Simulation summary

According to DFT (r2SCAN), KVO2(SO4) in P212121 has a per-atom electron population of the occupied K(3p) states of 6.0, a centre of gravity of the occupied K 3p states with respect to the top of the valence band of -10.64 eV, a per-atom electron population of the occupied V(3d) states of 2.9, a centre of gravity of the occupied V 3d states with respect to the top of the valence band of -3.14 eV, a per-atom electron population of the occupied S(3p) states of 1.2 and a centre of gravity of the occupied S 3p states with respect to the top of the valence band of -5.93 eV. According to DFT (r2SCAN), La2Rh6As3 in P-62m has a per-atom electron population of the occupied As(4s) states of 1.5, an occupied As 4s band center relative to the Fermi level of -12.02 eV, a per-atom electron population of the occupied As(4p) states of 3.5 and an occupied As 4p band center relative to the Fermi level of -4.39 eV.